Simulation summary

With PBEsol, we obtain for AlBAs2 [R3m] (at 20 GPa) a softest optical mode frequency at q = 0 (negative if unstable) of -32.56 cm^-1.
With CHGNet 0.3.0 (machine-learned potential), we obtain for beta-AgMgSb (+1.5% biaxial strain in the (100) plane) a softest optical mode frequency at q = 0 (negative if unstable) of 39.63 cm^-1.